Computed values

compound	symmetry	system	functional	remark	defect formation energy [eV]
Y-Rh-Au compound Y$_4$Rh$_3$Au	P4/mmm	neutral yttrium on the rhodium site (Y$_{Rh}$) (site 2 of 2), 32-atom supercell, elemental reference states	r2SCAN	doubtful	3.46